We ran r2SCAN+D4+SOC on the (100) surface of BaGa (I4/mmm) (14.6 Å film) and found that its work function is 3.13 eV.
We ran DFT (r2SCAN) on the (100) surface of V6SiSb (Pm-3) (ending in V over V2Si) and found that its work function is 3.80 eV.